{"formula": "PtAgCu6", "sg": "P4/mmm", "case": "Au substituting for Ag, 1 in 4", "xc": "HSEsol", "electronic density of states near the Fermi level (within about 0.4 eV) [states/eV per atom]": 0.179}
{"formula": "Zr2S3Te", "sg": "P3m1", "case": "+1% biaxial strain in the (0001) plane, other dimensions held", "xc": "r²SCAN+rVV10", "electronic density of states near the Fermi level (within about 0.2 eV) [states/eV per atom]": 0.199, "ΔE vs. the undeformed cell [meV/atom]": 2.065, "mean biaxial stress (tension positive) [GPa]": 1.386}
{"formula": "Pb9TiO11", "sg": "P4, no. 75", "xc": "r²SCAN+rVV10", "ΔE_hull [meV/atom]": 64, "atomisation energy per atom [eV/atom]": 4.58, "ρ_calc [g/cm^3]": 9.11, "ΔEf with SOC [eV/atom]": -1.420}
{"formula": "HfZrAs", "sg": "Pnnm, no. 58", "xc": "r2SCAN", "ρ_calc [g/cm^3]": 9.54, "energy above the lowest-energy combination of other phases [meV/atom]": -14, "atomisation energy per atom [eV/atom]": 5.98, "electronic DOS g(EF) [per eV per atom]": 0.53}
{"formula": "Sc3InSe6", "sg": "R3, no. 146", "xc": "AM05", "remark": "doubtful: it includes the strain energy of another functional's geometry", "formation energy [eV/atom]": -1.40}
{"formula": "PbLaFe2O6", "sg": "Imm2, no. 44", "xc": "r²SCAN+U", "average Pb Bader charge [e]": 1.43, "average La Bader charge [e]": 2.19, "average Fe Bader charge [e]": 1.95, "average O Bader charge [e]": -1.25}
{"formula": "vacancy-ordered double perovskite Cs2TeBr6", "sg": "Fm-3m", "case": "(331) surface, ending in 2 Br (out of CsBr3) over CsBr (out of CsBr3) and Te, from the bulk band edges", "xc": "r²SCAN+rVV10", "surface EA [eV]": 4.29}
{"formula": "YRh5Si2", "sg": "Immm, no. 71", "xc": "r2SCAN", "principal component of the electric field gradient at the yttrium site [×10²¹ V/m²]": 4.44, "quadrupole asymmetry parameter for yttrium": 0.34, "principal component of the electric field gradient at the silicon site [×10²¹ V/m²]": 2.97, "quadrupole asymmetry parameter for silicon": 0.54}
{"formula": "BaAg2GeTeS3", "sg": "P1, no. 1", "xc": "r²SCAN+rVV10 and r²SCAN", "frequency of the most intense IR-active phonon [cm^-1]": 386, "infrared intensity IIR of the strongest IR-active phonon [km/mol]": 355, "total infrared intensity [km/mol]": 1916, "max. polar LO freq. [cm^-1]": 404}
{"formula": "NaLiPu2Br8", "sg": "P2/m, no. 10", "xc": "r²SCAN+rVV10", "ΔE_hull [meV/atom]": 51, "atomisation energy per atom [eV/atom]": 3.66, "ρ_calc [g/cm^3]": 5.06, "ΔEf with SOC [eV/atom]": -1.808}
{"formula": "BaSr3Mg2As4", "sg": "Cm, no. 8", "xc": "PBEsol", "lowest optical-branch frequency at the BZ center (negative for an imaginary mode) [cm^-1]": 67.58}
{"formula": "BaTi6O12", "sg": "P-1, no. 2", "xc": "r²SCAN+U", "single-crystal elastic constant C11 [GPa]": 206, "single-crystal elastic constant C12 [GPa]": 94.4, "single-crystal elastic constant C13 [GPa]": 114, "single-crystal elastic constant C22 [GPa]": 243, "single-crystal elastic constant C23 [GPa]": 105, "single-crystal elastic constant C33 [GPa]": 222}
{"formula": "Ba2Sr4Sb3O2", "sg": "I4/mmm, no. 139", "xc": "r²SCAN+rVV10", "magnetic moment [Bohr magnetons per atom]": 0.00}
{"formula": "Fe5CoPt4", "sg": "Pmmm", "xc": "r2SCAN", "d ln M/d ln V": 0.38, "inverse volume compressibility [GPa]": 209}
{"formula": "orthorhombic PdS2", "sg": "Pbca, no. 61", "xc": "r²SCAN with spin–orbit coupling", "remark": "The undoped crystal's own electrons and holes change the coefficient by 10 μV/K or more up to 10¹⁹ per cm³ at 300 K, up to 10²⁰ at 600 K and up to 10²⁰ at 900 K, and the second set's often at heavier doping and lower temperature too. Those values, of which some even have their sign reversed, hang on the gap, and on giving electrons and holes the same relaxation time. r2SCAN usually makes a gap too narrow. HSE06 gives these bands a gap of 0.86 eV", "thermoelectric power of the undoped crystal at 300 K [μV/K]": -52, "thermoelectric power of the undoped crystal at 600 K [μV/K]": -33, "thermoelectric power of the undoped crystal at 900 K [μV/K]": -22}
{"formula": "Zr2SiGeO8", "sg": "I-4m2, no. 119", "xc": "HSE06+BSE", "Eb (lowest direct exciton) [eV]": 0.846, "E_opt (first bright exciton) [eV]": 5.941, "n at 589 nm including e–h interaction": 2.069}
{"formula": "Ge2Sb2Se5", "sg": "P-3m1, no. 164", "xc": "HSE06 with spin–orbit coupling", "thermoelectric power of the undoped crystal at 300 K [μV/K]": 10, "thermoelectric power of the undoped crystal at 600 K [μV/K]": -11, "thermoelectric power of the undoped crystal at 900 K [μV/K]": -25}
{"formula": "Al5NAs2Sb2", "sg": "Cm, no. 8", "case": "under 1 GPa pressure", "xc": "r2SCAN", "a [Å]": 6.822, "b-axis lattice constant [Å]": 4.065, "c [Å]": 16.50, "ρ_calc [g/cm^3]": 3.974, "mean nearest-neighbour distance [Å]": 2.307, "minimum distance from Sb to its nearest neighbors [Å]": 2.560}
{"formula": "MgZn7Se8", "sg": "F-43m", "case": "Mg vacancy, in the growth that favours it most", "xc": "r²SCAN with HSE06 band edges", "remark": "further charges may be stable", "formation energy E_f of the defect with charge +2 for a Fermi level at the top of the valence band [eV]": 1.45, "formation energy E_f of the defect with charge 0 for a Fermi level at the top of the valence band [eV]": 2.21, "formation energy E_f of the defect with charge -1 for a Fermi level at the top of the valence band [eV]": 2.53, "formation energy E_f of the defect with charge -2 for a Fermi level at the top of the valence band [eV]": 3.62}
{"formula": "ScGe", "sg": "I4_1/amd, no. 141", "case": "(001) slab, t_film = 10.0 Å", "xc": "r²SCAN+SOC", "remark": "doubtful: it includes the strain energy of another functional's geometry", "surface energy σ [J/m²]": 1.07}
{"formula": "C16H10I2O2", "sg": "C2/c, no. 15", "xc": "r²SCAN+rVV10", "b-axis hole effective mass [m₀]": 5.8, "m* of holes at 10° from the normal to (001) [m₀]": 17}
{"formula": "WSe2", "sg": "P63/mmc", "xc": "HSE06+D3", "calculated min. direct gap [eV]": 2.12, "ρ_calc [g/cm^3]": 10.00, "energy above the lowest-energy combination of other phases [meV/atom]": -637, "experiment": "smallest direct gap 1.73 eV (2H), density 9.32 g/cm³"}
{"formula": "La5LuBi2O6", "sg": "Cm, no. 8", "xc": "HSE06", "calculated electronic band gap [eV]": 0.87}
{"formula": "RbTaB2O6", "sg": "Pmn2_1, no. 31", "xc": "r2SCAN", "cohesive energy with SOC [eV/atom]": 6.55}
{"formula": "LiLuTeS", "sg": "P3m1, no. 156", "xc": "r²SCAN+rVV10", "formation energy [eV/atom]": -1.73}
{"formula": "MgTeO4", "sg": "Cmmm", "case": "at 600 K", "xc": "r2SCAN", "frequency at 50% cumulative lattice thermal conductivity for 100 nm grains [cm^-1]": 142, "frequency at 90% cumulative lattice thermal conductivity for 100 nm grains [cm^-1]": 388}
{"formula": "Cu2(PO4)(OH)", "sg": "P2_1/c, no. 14", "case": "for T = 300 K", "xc": "r2SCAN", "cubic force at classical thermal amplitudes (% of harmonic)": 16}
{"formula": "Nb3In", "sg": "Pm-3n", "case": "neutral In vacancy, In-rich", "xc": "r2SCAN", "remark": "Another defect let the crystal relax to a form that is 4 meV per atom lower, so the crystal may be unstable, though in a metal so small a gain may come from the sampling of k-points", "formation energy without structural relaxation [eV]": 3.76}
{"formula": "Tl2PbBe2F8", "sg": "R-3m, no. 166", "xc": "r²SCAN+rVV10 shifted to the HSE06 gap", "photon energy at which the direct absorption coefficient reaches 1 μm⁻¹ [eV]": 5.90, "calculated onset–gap separation (E_onset − E_gap) [eV]": 0.24, "photon energy at which the direct absorption coefficient reaches 10 μm⁻¹ [eV]": 5.91, "direct absorption coefficient at 589 nm [per μm]": 0.00, "ideal solar conversion efficiency of a 0.5 micron thick PV cell without phonon-assisted absorption [%]": 0.0}
{"formula": "SrGaN", "sg": "P4/nmm, no. 129", "xc": "r2SCAN", "single-crystal elastic constant C11 [GPa]": 109, "single-crystal elastic constant C12 [GPa]": 31.5, "single-crystal elastic constant C13 [GPa]": 30.4, "single-crystal elastic constant C33 [GPa]": 195, "single-crystal elastic constant C44 [GPa]": 2.8, "single-crystal elastic constant C66 [GPa]": 41.3}
{"formula": "MgO", "sg": "Fm-3m", "xc": "derived from r²SCAN and from diffusion Monte Carlo on cohesion (with LDA's fixed nodes)", "DMC atomization energy per unit volume [eV/Å³]": 0.549}
{"formula": "C4H7CuNO5", "sg": "P21/c", "xc": "r²SCAN+rVV10", "B/G": 2.18, "P-wave velocity VP [km s⁻¹]": 4.22, "transverse speed of sound [km s⁻¹]": 2.25, "mean sound speed [km s⁻¹]": 2.51, "TD [K]": 360, "κ_min [W m-1 K-1]": 1.1}